Compound; Space group; Case; Theory; Result
Ti2Cu3; I4/mmm; [001]–[100] shear strain: +2.25%; DFT (LDA); net magnetic moment 0.00 μB per atom
La2GaAl; Amm2; -; DFT-r2SCAN; "interband ε2 (0.5 eV) 37; interband ε2 (0.75 eV) 44; interband ε2 (1 eV) 30; interband ε2 (1.25 eV) 19; interband ε2 (1.5 eV) 18; interband ε2 (2 eV) 23"